When the (11-20) surface of trigonal disodium hexafluorotitanate in P321 (Na termination above Na₂F₄, from the bulk band edges) is calculated with r2SCAN, the surface ionization energy is 8.50 eV.
We ran r2SCAN on the (001) surface of tetragonal ZnPt₄S₅ in I-4m2 and found that its surface ionization energy is 5.36 eV.
We ran r2SCAN on the (001) surface of monoclinic Cu₂In₂Se₃S in C2 (Se termination above In, from the bulk band edges) and found that its surface ionization energy is 5.14 eV.
When the (010) surface of orthorhombic ZnBeSe₂ in Pna2₁ (Se termination above ZnBe, pattern: 2 of 2 that end so, from the bulk band edges) is calculated with r2SCAN, the surface ionization energy is 5.99 eV.
When a sheet of Na2BrI is calculated with PBEsol+D3(BJ)+U (remark: doubtful), the ionization potential is 6.25 eV.
When the (101) surface of Ca7NbSi2N9 in P21/m (ending in N over Ca, from the bulk band edges) is calculated with HSE06, the surface ionization energy is 4.10 eV.
We ran HSE06 on the (101) surface of tetragonal GdZnAsO in P4/nmm (Gd termination above ZnO, from the bulk band edges) and found that its surface ionization energy is 3.24 eV.
When the (100) surface of monoclinic GaAl₂N₃ in C2/m (18.5 Å film) is calculated with HSE06, the surface ionization energy is 5.25 eV.
We ran r2SCAN+D4 on the (001) surface of tetragonal Si₃C₂S₂ in P4₂/nmc and found that its surface ionization energy is 5.21 eV.
When the (101) surface of tetragonal Cu₂InAlSe₄ in I-4 (Se termination above Al, from the bulk band edges) is calculated with HSE06, the surface ionization energy is 5.88 eV.
When the (11-20) surface of trigonal ZrTa₂SiC₄ in P3m1 (6.7 Å film) is calculated with HISS+SOC (remark: doubtful: this k-mesh is coarse for a metal), the surface ionization energy is 4.20 eV.
We ran HSE06 on the (0001) surface of hexagonal Ca₁₀V₃O₁₂(PO₄)₃F₂ in P-6 (a half-occupied layer of Ca termination above 3 O and Ca₃V₃O₆F, from the bulk band edges) and found that its surface ionization energy is 7.39 eV.